Calculated properties

- Na$_{4}$(O$_{2}$)F$_{5}$ (space group C2/m, #12): r2SCAN formation energy relative to the convex hull 53 meV/atom, cohesive energy (E$_{coh}$) 3.42 eV atom⁻¹, density ρ 2.70 g/cm^3
- K$_{3}$Al$_{2}$As$_{3}$ (space group P2$_{1}$/m, #11): r²SCAN+rVV10 formation energy relative to the convex hull 0.0 meV/atom, cohesive energy (E$_{coh}$) 3.15 eV atom⁻¹, density ρ 3.02 g/cm^3
- Ni$_{3}$OF$_{5}$ (space group P2/m, #10): r²SCAN+U formation energy relative to the convex hull 69 meV/atom, density ρ 4.81 g/cm^3
- CuFeAlO$_{4}$ (space group P2$_{1}$, #4): r²SCAN+U formation energy relative to the convex hull 40 meV/atom, density ρ 5.02 g/cm^3
- RaSn(BO$_{3}$)$_{2}$ (space group R$\bar{3}$, #148): r2SCAN formation energy relative to the convex hull 0.0 meV/atom, cohesive energy (E$_{coh}$) 5.99 eV atom⁻¹, density ρ 5.74 g/cm^3, DFT+SOC formation energy -2.574 eV atom⁻¹
- Cm2H4Se (space group R-3m): r2SCAN formation energy relative to the convex hull 0.0 meV/atom, cohesive energy (E$_{coh}$) 3.80 eV atom⁻¹, density ρ 10.15 g/cm^3, net magnetic moment 0.00 μB per formula unit, DFT+SOC formation energy -1.019 eV atom⁻¹
- AgNpSbS$_{4}$ (space group Imma, #74): r²SCAN+rVV10 formation energy relative to the convex hull 44 meV/atom, cohesive energy (E$_{coh}$) 4.21 eV atom⁻¹, density ρ 5.64 g/cm^3, DFT+SOC formation energy -0.871 eV atom⁻¹
- lutetium digermanate (Lu$_{2}$Ge$_{2}$O$_{7}$) (space group C2/m, #12): r2SCAN formation energy relative to the convex hull 28 meV/atom, cohesive energy (E$_{coh}$) 6.11 eV atom⁻¹, density ρ 6.76 g/cm^3
- Mg3FeAl12Si4O24(BO3)4 (space group Pm): r²SCAN+U formation energy relative to the convex hull 0.0 meV/atom, density ρ 3.00 g/cm^3
- C16H10BrNO2 (space group P-1): r²SCAN+rVV10 formation energy relative to the convex hull 277 meV/atom, cohesive energy (E$_{coh}$) 5.37 eV atom⁻¹, density ρ 1.70 g/cm^3
- Ag$_{4}$RhF$_{7}$ (space group C2/m, #12): r2SCAN formation energy relative to the convex hull 66 meV/atom, cohesive energy (E$_{coh}$) 3.27 eV atom⁻¹, density ρ 6.59 g/cm^3
- NpBr$_{2}$Cl$_{3}$ (space group Imm2, #44): r²SCAN+rVV10 formation energy relative to the convex hull 138 meV/atom, cohesive energy (E$_{coh}$) 3.53 eV atom⁻¹, density ρ 3.55 g/cm^3, DFT+SOC formation energy -1.579 eV atom⁻¹